Computed values

r²SCAN+rVV10 predicts that a-ZrLaSiYOx (Zr:La:Si:Y = 39:22:20:19) (remark: a learned potential made the glass) has a vibrational entropy at 300 K of 2.38 k_B per atom and a zero-point energy of 70.4 meV/atom.

r²SCAN+rVV10 gives a-Ga–Te–Se (7 at.% Ga, 78 at.% Te and 15 at.% Se) (remark: a learned potential made the glass) a vibrational entropy at 300 K of 5.97 k_B per atom and a zero-point energy of 18.3 meV/atom.

r²SCAN+rVV10 gives a-Ge–Te–Se–S (13 at.% Ge, 11 at.% Te, 27 at.% Se and 49 at.% S) (remark: a learned potential made the glass) a vibrational entropy at 300 K of 4.50 k_B per atom and a zero-point energy of 34.4 meV/atom.

r²SCAN+rVV10 gives amorphous As25Te49Se26 (remark: a learned potential made the glass) a vibrational entropy at 300 K of 5.66 k_B per atom and a zero-point energy of 20.8 meV/atom.

r²SCAN+rVV10 gives amorphous silicon strontium aluminum oxide (Sr/(Si+Sr+Al) = 0.08, Al/(Si+Sr+Al) = 0.06) (remark: a learned potential made the glass; the cells have voids) a vibrational entropy at 300 K of 1.79 k_B per atom and a zero-point energy of 101 meV/atom.

DFT-r2SCAN gives MoW amorphous alloy (atomic ratio Mo:W = 60:40) (remark: a learned potential made the glass; some cells are partly ordered) a vibrational entropy at 300 K of 4.26 k_B per atom and a zero-point energy of 28.7 meV/atom.

DFT-r2SCAN gives Co–Ta–B amorphous alloy (66 at.% Co, 12 at.% Ta and 22 at.% B) (remark: a learned potential made the glass) a vibrational entropy at 300 K of 3.12 k_B per atom and a zero-point energy of 48.8 meV/atom.

DFT-r2SCAN predicts that amorphous Co43Cu14.2Nb14.2Ti14.2Zr14.2 (remark: a learned potential made the glass) has a vibrational entropy at 300 K of 3.94 k_B per atom and a zero-point energy of 31.9 meV/atom.

r²SCAN+rVV10 predicts that a-Ga–As–Sb–Se (5 at.% Ga, 30 at.% As, 15 at.% Sb and 50 at.% Se) (remark: a learned potential made the glass) has a vibrational entropy at 300 K of 5.04 k_B per atom and a zero-point energy of 25.3 meV/atom.

r²SCAN+rVV10 gives a-TiNbLaOx (Ti:Nb:La = 50:32:18) (remark: a learned potential made the glass) a vibrational entropy at 300 K of 2.32 k_B per atom and a zero-point energy of 70.6 meV/atom.

r²SCAN+rVV10 predicts that a-SiZrZnTeOx (Si:Zr:Zn:Te = 22:18:6:54) (remark: a learned potential made the glass) has a vibrational entropy at 300 K of 2.54 k_B per atom and a zero-point energy of 72.1 meV/atom.

r²SCAN+rVV10 gives a-Ge–Te–Se (47 at.% Ge, 27 at.% Te and 26 at.% Se) (remark: a learned potential made the glass) a vibrational entropy at 300 K of 5.20 k_B per atom and a zero-point energy of 23.4 meV/atom.